Calculated properties

r2SCAN with HSE06 band edges run on zinc monoselenide (ZnSe), W_Zn finished: number of unpaired spins in charge state +2 = 2
TM run on ZnAu5Sr (I-4m2, tetragonal) finished: average DOS within approximately ±0.2 eV of the Fermi level = 0.394 states/eV per atom
r2SCAN+SOC run on Rh2SrSiGe (I4mm, tetragonal), As_Ge, 1 in 5 finished: energy of substitution = -0.2 eV
r2SCAN with HSE06 band edges run on lithiowodginite (Ta3LiO8), Mg_Li (remark: further charges may be stable) finished: ε(+1/0) − E_v = 4.68 eV, E_c − ε(+1/0) = 0.26 eV
HSE06 + SOC run on InY3O6 (Cmc2_1, orthorhombic), electrons as charge carriers finished: Seebeck coefficient at 600 K and a carrier concentration of 1e+18 cm⁻³ = -491 uV/K, Seebeck coefficient at 600 K and a carrier concentration of 1e+19 cm⁻³ = -296 uV/K, Seebeck coefficient at 600 K and a carrier concentration of 1e+20 cm⁻³ = -123 uV/K
PBEsol run on FeMnGe (Pmmn, orthorhombic) finished: net spin moment = 1.6 μ_B/atom
r2SCAN+rVV10 run on PuNpK2S4 (P2/m, monoclinic) finished: μ_0M = 0.49 T
PBEsol+DMFT run on Ni3Rh4Ge (I4/mmm, tetragonal) finished: largest local d moment surviving at long times in the paramagnet = 0.254 Bohr magnetons, maximum short-time (τ = 0) d-shell moment = 1.233 Bohr magnetons, QP mass enhancement = 1.481